First-principles data

formula & symmetry & theory & result \\
\hline
CaV$_{2}$O$_{6}$ & C2/c & r2SCAN & axial strain ε$_{a}$ (%) at a volume strain of 1% 0.18; Δb/b (%) per 1% ΔV/V 0.52; axial strain ε$_{c}$ (%) at a volume strain of 1% 0.23 \\
CaZr$_{4}$(PO$_{4}$)$_{6}$ & R-3 & r2SCAN & axial strain ε$_{a}$ (%) at a volume strain of 1% 0.33; axial strain ε$_{c}$ (%) at a volume strain of 1% 0.34 \\
Sr$_{2}$Bi$_{2}$O$_{5}$ & Pnma & r2SCAN & axial strain ε$_{a}$ (%) at a volume strain of 1% 0.59; Δb/b (%) per 1% ΔV/V 0.12; axial strain ε$_{c}$ (%) at a volume strain of 1% 0.29 \\
CaFe2O4-type SrIn$_{2}$O$_{4}$ & - & r2SCAN & axial strain ε$_{a}$ (%) at a volume strain of 1% 0.41; Δb/b (%) per 1% ΔV/V 0.28; axial strain ε$_{c}$ (%) at a volume strain of 1% 0.31 \\
FeAlF$_{5}$ & Immm & r2SCAN+U & axial strain ε$_{a}$ (%) at a volume strain of 1% 0.25; Δb/b (%) per 1% ΔV/V 0.52; axial strain ε$_{c}$ (%) at a volume strain of 1% 0.23 \\
Bi2OS2 & P4/nmm & r2SCAN+rVV10 & axial strain ε$_{a}$ (%) at a volume strain of 1% 0.20; axial strain ε$_{c}$ (%) at a volume strain of 1% 0.61 \\
RuSb & Pnma & r2SCAN & axial strain ε$_{a}$ (%) at a volume strain of 1% 0.10; Δb/b (%) per 1% ΔV/V 0.52; axial strain ε$_{c}$ (%) at a volume strain of 1% 0.38 \\
AgCd2GaS4 & Pmn21 & r2SCAN & axial strain ε$_{a}$ (%) at a volume strain of 1% 0.36; Δb/b (%) per 1% ΔV/V 0.35; axial strain ε$_{c}$ (%) at a volume strain of 1% 0.29 \\
BaLaCuO$_{2}$(BO$_{3}$) & P4bm & r2SCAN & axial strain ε$_{a}$ (%) at a volume strain of 1% 0.24; axial strain ε$_{c}$ (%) at a volume strain of 1% 0.52 \\
CdAlSbTe & R3m & r2SCAN+rVV10 & axial strain ε$_{a}$ (%) at a volume strain of 1% 0.35; axial strain ε$_{c}$ (%) at a volume strain of 1% 0.29 \\
ordered Ba$_{0.5}$Sr$_{0.5}$MgSi & P4mm & r2SCAN & axial strain ε$_{a}$ (%) at a volume strain of 1% 0.27; axial strain ε$_{c}$ (%) at a volume strain of 1% 0.46 \\